| crystal | symmetry | theory | result |
|---|---|---|---|
| trigonal LiYMgAs<sub>2</sub> | #156 | HSE06 | unit cell volume 107.7 Å³; number of atoms in the cell 5; volume per atom 21.53 Å³ |
| TlSe-type TlInSe<sub>2</sub> | - | rev-vdW-DF2 | unit cell volume 451.7 Å³; number of atoms in the cell 16 |
| cubic VSi | #225 | PBEsol | unit cell volume (8 atoms) 113.9 Å³ |
| tetragonal In<sub>2</sub>CS | #115 | PBEsol | unit cell volume (4 atoms) 81.82 Å³ |
| Sr2ZrPbO6 | Fm-3m | PBEsol | unit cell volume (Z = 4) 582.4 Å³ |
| TlLaTiO4 | P4/nmm | r²SCAN+rVV10 | unit cell volume 208.3 Å³; number of atoms in the cell 14; volume per atom 14.88 Å³ |
| orthorhombic HfTi<sub>2</sub>SiO<sub>8</sub> | #21 | MACE-MPA-0 (machine-learned potential) | unit cell volume 276.9 Å³; number of formula units Z 2 |
| monoclinic CuPd<sub>2</sub>F<sub>6</sub> | #14 | r²SCAN | unit cell volume (Z = 4) 472.0 Å³ |
| chalcopyrite TlCuS<sub>2</sub> | - | r²SCAN | unit cell volume (Z = 4) 356.5 Å³ |
| orthorhombic TaNBr | #65 | SevenNet-0 (machine-learned potential) | unit cell volume (12 atoms) 205.2 Å³; volume per atom 17.10 Å³ |
| tetragonal Lu<sub>2</sub>PaNbO<sub>8</sub> | #82 | HSE06 | unit cell volume (Z = 2) 297.4 Å³ |
| tetragonal Ca<sub>2</sub>SeTe | #123 | rev-vdW-DF2 | unit cell volume 116.9 Å³; number of formula units Z 1; volume per atom 29.24 Å³ |